DFT results

Task: estimate the r2SCAN meta-GGA result for ZnInSn (P4/nmm, No. 129) (at the lattice parameters of ZnInGa).
Answer: lowest optical phonon at the zone centre (negative if imaginary) -55.14 cm⁻¹

Q: What does PET-OMat-S (machine-learned potential) give for In$_{4}$LiI$_{5}$ (R-3m, No. 166) (at the lattice parameters of Ag$_{4}$LiI$_{5}$)?
A: The lowest optical phonon at the zone centre (negative if imaginary) is 42.60 cm⁻¹.

Q: What does MACE-MPA-0 (machine-learned potential) give for In$_{3}$GaB$_{2}$As$_{6}$ (P3m1, No. 156)?
A: The lowest optical phonon at the zone centre (negative if imaginary) is 29.30 cm⁻¹.

Q: What does HSE06+D3(BJ) give for ZrSn$_{2}$S$_{3}$Se$_{3}$ (P3m1, No. 156) (uniaxial strain ε = -0.75% along [11-20])?
A: The lowest optical phonon at the zone centre (negative if imaginary) is 25.91 cm⁻¹.

Task: estimate the r²SCAN+D3(BJ) result for ZnGeO$_{3}$ (P-1, No. 2) (at the lattice parameters of ZnTiO$_{3}$).
Answer: lowest optical phonon at the zone centre (negative if imaginary) 89.32 cm⁻¹, mean electronic relative permittivity 3.241 and long-wavelength refractive index (mean over directions) 1.800

Q: What does DFT (PBEsol) give for MnBi$_{2}$ (Pnnm, No. 58) (at the lattice parameters of MnSb$_{2}$)?
A: The lowest optical phonon at the zone centre (negative if imaginary) is 61.30 cm⁻¹.

Q: What does HSE06 hybrid DFT give for W$_{5}$Ag (Cmmm, No. 65) (under biaxial strain of -2% in the (001) plane)?
A: The lowest optical phonon at the zone centre (negative if imaginary) is 73.99 cm⁻¹.

Q: What does DFT (PBEsol) give for RbOsF$_{6}$ (R-3m, No. 166) (at the lattice parameters of CsOsF$_{6}$)?
A: The lowest optical phonon at the zone centre (negative if imaginary) is 22.21 cm⁻¹.

Task: estimate the PET-OMAD-S (machine-learned potential) result for Cd4SnS5 (I4/mmm) (at 0.5 GPa).
Answer: lowest optical phonon at the zone centre (negative if imaginary) 38.21 cm⁻¹

Task: estimate the DFT (PBEsol) result for Rb$_{2}$K$_{3}$AgO$_{2}$Te (Pmm2, No. 25) ((100) plane strained biaxially by +3%, remaining dimensions unchanged).
Answer: lowest optical phonon at the zone centre (negative if imaginary) 46.14 cm⁻¹, mean electronic relative permittivity 3.443 and long-wavelength refractive index (mean over directions) 1.856

Q: What does optB88-vdW give for Mg$_{2}$Y (I4/mmm, No. 139)?
A: The lowest optical phonon at the zone centre (negative if imaginary) is 147.2 cm⁻¹.

Task: estimate the DFT (PBEsol) result for GaAl$_{2}$Bi$_{3}$ (Pmn2$_{1}$, No. 31) (remark: metallic, and in good metals electrons carry most of the heat; the lattice part leaves out scattering by electrons, so may be too high).
Answer: lowest optical phonon at the zone centre (negative if imaginary) 29.71 cm⁻¹, mean lattice thermal conductivity at 300 K 11.97 W/(m K) and mean lattice thermal conductivity at 300 K with a single isotope of each element 12.00 W/(m K)